DFT results

Mg6SnO8 (Fm-3m), Cl on O's site, site 24e at 0.24 0 0, in the growth that favours it most
functional: r²SCAN with HSE06 band edges
remark: further charges may be stable; The perfect crystal gains by a distortion that a defect or a carrier set off in another calculation, so it is probably unstable at 0 K, and these numbers are for the undistorted form
E$_{form}$ (E$_F$ at midgap): 1.56 eV

monoclinic calcium gallate (No. 14), missing O atom, 4e site at (0.03, 0.53, 0.82), most favorable growth conditions for the defect
functional: r²SCAN with HSE06 band edges
remark: further charges may be stable
E$_{form}$ (E$_F$ at midgap): 0.21 eV

orthorhombic indium vanadate (No. 63), O self-interstitial, optimal growth conditions for forming the defect
functional: r²SCAN with HSE06 band edges
E$_{form}$ (E$_F$ at midgap): 2.75 eV

rhombohedral CsTmS$_2$ (No. 166), H interstitial, optimal growth conditions for forming the defect
functional: r²SCAN+rVV10 with HSE06 band edges
E$_{form}$ (E$_F$ at midgap): 1.59 eV

β-zinc diphosphate (No. 12), substitutional Li on the Zn site, optimal growth conditions for forming the defect
functional: r²SCAN with HSE06 band edges
remark: further charges may be stable
E$_{form}$ (E$_F$ at midgap): -0.27 eV

hexagonal dysprosia, substitutional Fe on the Dy site, optimal growth conditions for forming the defect
functional: r²SCAN with HSE06 band edges
E$_{form}$ (E$_F$ at midgap): 1.47 eV

orthorhombic BaYCuSe$_3$ (No. 63), substitutional Mg on the Y site, optimal growth conditions for forming the defect
functional: r²SCAN+rVV10 with HSE06 band edges
E$_{form}$ (E$_F$ at midgap): -0.02 eV

trigonal barium calcium carbonate (No. 150), substitutional Cl on the O site, 6g site at (0.18, 0.65, 0.18), under growth conditions most favorable to the defect
functional: r²SCAN with HSE06 band edges
E$_{form}$ (E$_F$ at midgap): 3.11 eV